DFT results

Compound, Space group, Theory, Result
Fe3Ni3Sb4, Pm, r2SCAN+rVV10, volume of the unit cell 1311 Å³; number of formula units Z 8
ilmenite TiFeO3, -, PET-OMat-S (machine-learned potential), "volume of the unit cell (hexagonal axes, 30 atoms) 327.7 Å³"